{"compound": "SrCe2O4", "space_group": "P63/mmc", "system": "neutral Sr vacancy", "method": "DFT-r2SCAN", "total magnetic moment difference (cell with one vacancy minus perfect cell) [μ_B]": 0.78}
{"compound": "NbAlMg2O6", "space_group": "R3", "system": "gap: HSE06, wavelength: 589, thickness: 500", "method": "DFT-r2SCAN", "calculated Kane energy EP of the lowest direct interband transition [eV]": 0.37}